Calculated properties

When B1 barium telluride is calculated with HSE06@PBE, the theoretical lowest direct bandgap is 2.582 eV.
In the lab, SiC (cubic, F-43m) at ambient pressure shows a smallest direct gap of 6.0 eV (300 K). We ran AM05 on 3C-SiC [F-43m] (at 10 GPa) and found that its theoretical lowest direct bandgap is 4.485 eV.